Computed values

Calculations on orthorhombic ordered BiSb0.5As1.5 (#59) with r2SCAN+rVV10 yield an average partial charge on bismuth by Bader partitioning of 0.66 e, an average partial charge on antimony by Bader partitioning of 0.53 e and an average partial charge on arsenic by Bader partitioning of -0.62 e.

With r2SCAN meta-GGA, we obtain for the orthorhombic KAuO2(001) surface (#47) (outermost layer half a plane of K, subsurface O, from the bulk band edges) a surface electron affinity of 0.33 eV.

With r2SCAN meta-GGA, we obtain for tetragonal Zr2Pt2AlSb (#122) a phonon cutoff frequency of 307 1/cm, a mean vibrational frequency of 171 1/cm, a Debye temperature Θ_D based on the mean phonon frequency ⟨ω⟩ of 328 K, a largest phonon DOS gap of 40 1/cm, a zero-point energy of 31.8 meV atom⁻¹ and a constant-volume specific heat (Cv, 298 K) of 0.195 J/(g K).

With r2SCAN meta-GGA, we obtain for hexagonal Ir2ZnB (#194) (remark: metallic, and in good metals electrons carry most of the heat) a K/μ of 2.66, a speed of sound (longitudinal) of 4.98 km s⁻¹, a shear-wave speed c_s of 2.49 km s⁻¹, a mean sound velocity v_m of 2.80 km s⁻¹, a Debye temperature θ_D of 361 K and a minimum lattice thermal conductivity of 1.0 W/m-K.

Calculations on hexagonal SrIr3Si2 (#191) with r2SCAN meta-GGA yield an average partial charge on strontium by Bader partitioning of 1.43 e, an average partial charge on iridium by Bader partitioning of -1.17 e and an average partial charge on silicon by Bader partitioning of 1.04 e.

Calculations on orthorhombic SrAuCd (#62) with r2SCAN meta-GGA yield a formation energy from the elements of -0.65 eV per atom.

Calculations on orthorhombic Ni5Ge (#67) with r2SCAN meta-GGA yield a formation energy from the elements of -0.12 eV per atom.

With r2SCAN+rVV10, we obtain for rhombohedral BiI3 (at 300 K) a frequency ω at which the normalized cumulative κ_L of 100 nm grains reaches 50% of 22 1/cm and a frequency ω at which the normalized cumulative κ_L of 100 nm grains reaches 90% of 55 1/cm.

With r2SCAN meta-GGA, we obtain for the (100) surface of Na2Mn(NH2)4 (P21/c) (ending in 2 H over half a plane of H, half a plane of N, N, half a plane of H and NaMn, from the bulk band edges) a surface electron affinity of 2.04 eV.

Calculations on hexagonal ScNbC2 (#194) with rVV10 yield an electronic DOS in a window of about ±0.4 eV centered on the Fermi energy of 0.271 states/eV per atom.

Calculations on tetragonal Ir3InGa2 (#123) with r2SCAN meta-GGA yield a cell volume per atom of 14.8 Å^3/atom.

With r2SCAN meta-GGA, we obtain for tetragonal La5Al3 (#140) a cell volume per atom of 30.4 Å^3/atom.

With r2SCAN meta-GGA, we obtain for the (10-12) surface of MnCo3Ge2 (P-3m1) an E_surf of 1.59 J/m2.

Calculations on Pt2Co (I4/mmm) with HSE06 hybrid DFT (remark: doubtful: it includes the strain energy of another functional's geometry) yield a formation energy from the elements of -0.40 eV per atom.

Calculations on Sr3Rh7Cu2 (R-3m) (at 2.5 GPa) with HSE12s yield an electronic DOS in a window of about ±0.4 eV centered on the Fermi energy of 0.584 states/eV per atom.

With r2SCAN meta-GGA, we obtain for YPSe (Pnma) an yttrium 4d density of states at the Fermi energy per eV per yttrium atom of 0.003, a phosphorus 3p density of states at the Fermi energy per eV per phosphorus atom of 0.008 and a selenium 4p density of states at the Fermi energy per eV per selenium atom of 0.008.

Calculations on 4H-PbI2 with r2SCAN and r2SCAN+rVV10 yield an ε_∞ of 5.60, an ionic permittivity of 10.6, a refractive index n of 2.37, an optical birefringence of 0.310, a reflectivity below the band gap of 0.165 and an electronic polarisability of 18.4 Å³ per formula unit. When PbI2 (2H, P-3m1) is measured, the electronic permittivity is 6.1 (in the basal plane). When PbI2 (P-3m1) is measured, the refractive index is 2.7.

With r2SCAN with spin–orbit coupling, we obtain for holes in tetragonal Pt5AlP (#123) (remark: The undoped crystal's own electrons and holes change the coefficient by 10 μV/K or more up to 10²⁰ per cm³ at 300 K, up to 10²¹ at 600 K and up to 10²¹ at 900 K, and the second set's often at heavier doping and lower temperature too. Those values, of which some even have their sign reversed, hang on the overlap, and on giving electrons and holes the same relaxation time. r2SCAN can close a real gap. HSE06 gives these bands no gap) a maximum power factor divided by relaxation time at room temperature of 0.55 ×10¹⁰ W/(m K² s), a maximum power factor divided by relaxation time at 600 K of 1.1 ×10¹⁰ W/(m K² s) and a maximum power factor divided by relaxation time at 900 K of 0.99 ×10¹⁰ W/(m K² s).

With r2SCAN+U, we obtain for rhombohedral CuMn3O8 (#166) a minimum manganese–oxygen bond distance d_min of 1.90 Å and a minimum copper–oxygen bond distance d_min of 1.93 Å.

Calculations on In on Cd's site in MgCdZn2Se4 (I-42m) with HSE06 hybrid DFT (remark: further charges may be stable) yield a trap level E_t − E_v (+/0) of 2.40 eV and a donor ionization energy (+/0) of 0.03 eV.

Calculations on orthorhombic K2LiMgCl5 (#36) with r2SCAN+rVV10 yield an absolute value of the nuclear quadrupole coupling constant of magnesium of 5.75 MHz and a highest NQR transition frequency for Mg of 1.64 MHz.

With r2SCAN meta-GGA, we obtain for monoclinic Nb2Si2O8(SO4) (#9) an energy above the convex hull of 0.0 meV atom⁻¹, a cohesive energy per atom of 6.04 eV per atom and a crystallographic density D_x of 3.09 g/cc.

With r2SCAN meta-GGA, we obtain for the trigonal Sr5Nb4O15(01-11) surface (#165) (outermost layer SrO2 (out of SrO3), subsurface SrO, O (out of SrO3) and O, from the bulk band edges) a surface electron affinity of 1.92 eV.

With HSE06 with spin–orbit coupling, we obtain for orthorhombic Rb2LiAlBi2 (#72) a relaxation-time-normalized electrical conductivity of the undoped crystal at room temperature of 2.8e-05 ×10¹⁸ per Ω m s, a relaxation-time-normalized electrical conductivity of the undoped crystal at 600 K of 0.014 ×10¹⁸ per Ω m s and a relaxation-time-normalized electrical conductivity of the undoped crystal at 900 K of 0.14 ×10¹⁸ per Ω m s.